Simulation summary

orthorhombic Ca$_3$AsN, native N interstitial by DD-RSH-CAM (remark: further charges may be stable) → (+/−) charge transition level above the VBM 0.75 eV, (+/−) charge transition level below the CBM 1.17 eV
In$_4$Sn$_3$O$_{12}$ in P1, Sn-site vacancy, 1a position with (x, y, z) = (0.26, 0.08, 0.54) by hybrid DFT (HSE06) (remark: further charges may be stable) → (2+/+) charge transition level above the VBM 0.94 eV, (2+/+) charge transition level below the CBM 1.80 eV, (+/0) charge transition level above the VBM 1.57 eV, donor ionization energy (+/0) 1.17 eV
Sr$_2$CaBN$_3$ in P4/mmm, antisite N on the B sublattice by r2SCAN with HSE06 band edges (remark: further charges may be stable) → acceptor ionization energy (0/−) 1.39 eV, (0/−) charge transition level below the CBM 0.31 eV
ordered BaSe$_{0.25}$S$_{0.75}$ in Cmmm, native Se interstitial by DD-RSH-CAM (remark: further charges may be stable) → (2+/0) charge transition level above the VBM 1.07 eV, (2+/0) charge transition level below the CBM 2.65 eV, (0/2−) charge transition level above the VBM 3.35 eV, (0/2−) charge transition level below the CBM 0.36 eV